1. pyrochlore calcium pyrotantalate, neutral vacant oxygen site (Va_O), lattice site 8a (0.12 0.12 0.12), μ_O at the O-rich limit: r²SCAN energy of formation with atoms fixed at their unrelaxed positions 6.84 eV
2. L12 Ni3Ge, neutral vacant nickel site (Va_Ni), at the Ni-rich extreme: r²SCAN energy of formation with atoms fixed at their unrelaxed positions 1.24 eV, net magnetic moment change Δμ 0.0 μ_B
3. Pt2Si3 [P63/mmc], neutral Pt vacancy, Pt-rich: r²SCAN energy of formation with atoms fixed at their unrelaxed positions 3.60 eV
4. orthorhombic CoMnGe, neutral vacant germanium site (Va_Ge), at the Ge-rich extreme: r²SCAN energy of formation with atoms fixed at their unrelaxed positions 3.11 eV, net magnetic moment change Δμ 3.1 μ_B
5. FeSi-type chromium monosilicide, neutral vacant silicon site (Va_Si), at the Si-rich extreme: r²SCAN energy of formation with atoms fixed at their unrelaxed positions 2.54 eV, net magnetic moment change Δμ 1.7 μ_B
6. wurtzite-stannite MnCu2SiSe4, neutral vacant copper site (Va_Cu), at the Cu-rich extreme: r²SCAN energy of formation with atoms fixed at their unrelaxed positions 0.42 eV
7. hexagonal Zn3YP3 [P6_3/mmc], neutral vacant yttrium site (Va_Y), at the Y-rich extreme: r²SCAN energy of formation with atoms fixed at their unrelaxed positions 5.14 eV
8. cubic yttrium scandium aluminum garnet (Y3Sc2Al3O12) [Ia-3d], neutral vacant scandium site (Va_Sc), at the Sc-rich extreme: r²SCAN energy of formation with atoms fixed at their unrelaxed positions 16.12 eV
9. cubic Al2Ni6Dy3 [Im-3m], neutral vacant aluminum site (Va_Al), at the Al-rich extreme: r²SCAN energy of formation with atoms fixed at their unrelaxed positions 2.70 eV, ΔM_tot (excluding 4f moments) 0.0 μ_B
10. tetragonal HgCs2F4 [I4/mmm], neutral vacant fluorine site (Va_F), Wyckoff position 4e at (0, 0, 0.15), F-rich limit: r²SCAN energy of formation with atoms fixed at their unrelaxed positions 4.38 eV, net magnetic moment change Δμ 1 μ_B
11. cubic Ti7ZrN8 [Fm-3m], neutral vacant titanium site (Va_Ti), Wyckoff position 24d at (0, 0.25, 0.25), in the Ti-rich limit: r²SCAN energy of formation with atoms fixed at their unrelaxed positions 3.76 eV, net magnetic moment change Δμ 0.0 μ_B
12. YSc3O6 [Ia-3], neutral O vacancy, O-rich: r²SCAN energy of formation with atoms fixed at their unrelaxed positions 7.04 eV, net magnetic moment change Δμ 0.0 μ_B
13. hexagonal Al3IrY10 [P6_3/mmc], neutral vacant iridium site (Va_Ir), at the Ir-rich extreme: r²SCAN energy of formation with atoms fixed at their unrelaxed positions 3.37 eV
14. tetragonal MnMo4V5 [P4/mmm], neutral vacant vanadium site (Va_V), 2g site at (0, 0, 0.4), under V-rich conditions: r²SCAN energy of formation with atoms fixed at their unrelaxed positions 3.42 eV, net magnetic moment change Δμ 2.4 μ_B
15. cubic zirconium vanadate [Pa-3], neutral vacant oxygen site (Va_O), Wyckoff position 24d at (0.06, 0.71, 0.41), in the O-rich limit: r²SCAN energy of formation with atoms fixed at their unrelaxed positions 5.78 eV, net magnetic moment change Δμ 2 μ_B
16. trigonal Hf2CN4 [P-3m1], neutral vacant nitrogen site (Va_N), Wyckoff position 2c at (0, 0, 0.15), N-rich limit: r²SCAN energy of formation with atoms fixed at their unrelaxed positions 4.21 eV